Calculated properties

* Ba2OTe (space group P4/nmm), valence-band holes: HSE06+SOC maximum PF/τ at room temperature 11 ×10¹⁰ W/(m K² s), maximum PF/τ at 600 K 28 ×10¹⁰ W/(m K² s), maximum PF/τ at 900 K 43 ×10¹⁰ W/(m K² s)
* TaMnFe2C (space group P4/mmm): r²SCAN net magnetic moment μ 0.00 μB per atom